Simulation summary

hexagonal Y2ScGa6 (P6/mmm, hexagonal) by GGA-PBEsol -> unit cell volume (9 atoms) 174.7 Å³, volume per atom 19.41 Å³